Computed values

Calculations on AgCuSbO4 [Imma] with r2SCAN+U yield a paramagnetic Curie–Weiss temperature of 48 K.